DFT results

| compound | symmetry | functional | result |
|---|---|---|---|
| CaCu6O8 | Fm-3m | DFT-r2SCAN | unit cell volume (Z = 4) 767.4 Å³ |
| Mn2Co3Ge | #164 | PET-OMat-S (machine-learned potential) | unit cell volume 140.2 Å³; number of formula units Z 2; volume per atom 11.68 Å³ |
| Hf3Te2 | #139 | optB88-vdW | unit cell volume 252.3 Å³; number of atoms in the cell 10; volume per atom 25.23 Å³ |
| HfW2Mo3C6 | #156 | MACE-MPA-0 (machine-learned potential) | unit cell volume (12 atoms) 128.1 Å³ |
| Ta2RhAl3 | #194 | rev-vdW-DF2 | unit cell volume (Z = 2) 183.2 Å³; volume per atom 15.27 Å³ |
| Mg6In5Sn | #65 | DFT-r2SCAN | unit cell volume (24 atoms) 547.7 Å³ |
| Sc2PSbO8 | #65 | DFT-PBEsol | unit cell volume 255.6 Å³; number of formula units Z 2 |
| RbBr2 | C2/m | DFT-PBEsol | unit cell volume (12 atoms) 468.1 Å³ |
| Au3Pd | Fmmm | DFT-r2SCAN | unit cell volume (16 atoms) 269.0 Å³ |
| LaIr3Ge2 | P6/mmm | DFT-r2SCAN | unit cell volume (6 atoms) 106.2 Å³ |
| NbAuSn2 | #191 | DFT-r2SCAN | unit cell volume 279.7 Å³; number of atoms in the cell 12 |
| FeNiAg2 | #99 | PET-OMat-S (machine-learned potential) | unit cell volume (4 atoms) 58.29 Å³; volume per atom 14.57 Å³ |
| Cd2SiAs2Br2 | #115 | r2SCAN+rVV10 | unit cell volume (7 atoms) 191.7 Å³ |
| Ba2CuNi3P8 | #115 | DFT-PBEsol | unit cell volume (14 atoms) 244.4 Å³ |
| NaBa2AgBr6 | #146 | AM05 | unit cell volume (hexagonal axes, Z = 3) 1051 Å³ |
| NbMo2 | Fmmm | DFT-PBE | unit cell volume (12 atoms) 197.1 Å³ |
| LiBiZr2Se6 | #25 | DFT (LDA) | unit cell volume (Z = 1) 276.8 Å³; volume per atom 27.68 Å³ |
| LaAl4 | #139 | PET-OMat-S (machine-learned potential) | unit cell volume 213.0 Å³; number of atoms in the cell 10 |
| Cu2ZrSe3 | #11 | r2SCAN+rVV10 | unit cell volume (Z = 2) 260.0 Å³; volume per atom 21.67 Å³ |
| Pb7Ga16SnTe16Se16 | #5 | HSEsol | unit cell volume 3221 Å³; number of atoms in the cell 112 |
| AgCuTeO4 | #82 | DFT-r2SCAN | unit cell volume 210.2 Å³; number of formula units Z 2; volume per atom 15.02 Å³ |
| YAl2InN4 | #119 | MACE-MPA-0 (machine-learned potential) | unit cell volume (16 atoms) 184.5 Å³ |
| FrAgSnCl6 | #149 | HISS | unit cell volume 320.7 Å³; number of formula units Z 1 |
| CuGaBr4 | #82 | DFT-PBEsol | unit cell volume 349.7 Å³; number of atoms in the cell 12 |